Simulation summary

Calculations on Ti₂PTe [No. 160] with r2SCAN yield a shear modulus of 66.7 GPa, a Young's modulus of 166 GPa, a Poisson ratio of 0.24, a density of 5.73 g/cm³, a hydrostatic bulk modulus of 108 GPa and a universal anisotropy index of 0.21. Calculations on Ni5GaSe2 [I4/mmm] with r2SCAN+rVV10 (remark: metallic, and in good metals electrons carry most of the heat) yield a bulk over shear modulus of 1.53, a longitudinal sound speed of 3.83 km/s, a transverse sound speed of 2.26 km/s, a mean sound speed of 2.51 km/s, a Debye temperature of 306 K and a minimum lattice thermal conductivity of 0.78 W/(m K).